Calculated properties

According to PBEsol, ordered Ba0.5Sr0.5Pd2As2 (space group Cmmm, #65) (remark: doubtful: the cell and its end members may not have kept one structure) has an excess enthalpy over a mechanical mixture of I4/mmm SrPd2As2 and I4/mmm BaPd2As2 of 3.196 meV atom⁻¹.